Computed values

Crystal & Symmetry & Theory & Result \\
\hline
Li$_2$Bi$_4$I & R$\bar{3}$m, no. 166 & r²SCAN+rVV10 & magnetization M 0.00 Bohr magnetons per atom \\
NiIr$_5$ & Pmmn, no. 59 & DFT-r2SCAN & second-order elastic constant C$_{44}$ 140 GPa; second-order elastic constant C$_{55}$ 215 GPa; second-order elastic constant C$_{66}$ 239 GPa \\
ZrAgAu & P$\bar{6}$m2, no. 187 & DFT-r2SCAN & mean Zr Bader volume 15.1 Å3; mean Ag Bader volume 18.6 Å3; mean Au Bader volume 21.9 Å3 \\
Sr$_2$GaSi$_2$ & C2/m, no. 12 & DFT-r2SCAN & imaginary dielectric function ε$_2$ (interband only) at 0.5 eV 36; imaginary dielectric function ε$_2$ (interband only) at 0.75 eV 27; imaginary dielectric function ε$_2$ (interband only) at 1 eV 17; imaginary dielectric function ε$_2$ (interband only) at 1.25 eV 11; imaginary dielectric function ε$_2$ (interband only) at 1.5 eV 9.5; imaginary dielectric function ε$_2$ (interband only) at 2 eV 12 \\